Computed values

## NbVCN (R3m)
DFT (PBEsol) results
volume of the unit cell (hexagonal axes, Z = 3): 117.4 Å³
volume per atom: 9.782 Å³

## MgCdTi4O8 (F-43m)
MACE-MPA-0 (machine-learned potential) results
volume of the unit cell: 654.9 Å³
number of formula units Z: 4
volume per atom: 11.70 Å³

## HfNF (Pmmn)
r2SCAN+rVV10 results
volume of the conventional unit cell: 77.28 Å³
number of atoms in the cell: 6

## Bi<sub>2</sub>ZnCa<sub>2</sub> (Ibam)
DFT (PBE) results
conventional cell volume (20 atoms): 610.6 Å³